| Compound | Space group | System | Theory | Result |
|---|---|---|---|---|
| rhombohedral BiI₃ | R-3 | Ni replacing Bi (Ni_{Bi}) | r2SCAN+rVV10 with HSE06 band edges | PL band width W(300 K) for electron capture by the 0 state 0.39 eV |
| NaZr₂(AsO₄)₃ | R-3c | - | DFT (r2SCAN) | average Bader charge of Na 0.91 e; average Bader charge of Zr 2.79 e; average Bader charge of As 2.93 e; average Bader charge of O -1.27 e |
| P63/mmc MoSe2(0001) on Fm-3m PbSe(111) | - | - | r2SCAN+rVV10 | interfacial work of separation 0.27 J m-2; minimum distance across the interface d_min 3.31 Å; interface dipole barrier 0.17 eV |
| Gd2Pd6In | P-3m1 | - | DFT-PBEsol | C33 143.3 GPa; C44 11.17 GPa; maximum local spin moment 6.938 μB; ν_VRH 0.404; polycrystalline longitudinal sound velocity 3.792 km s⁻¹; vt (polycrystal) 1.520 km s⁻¹ |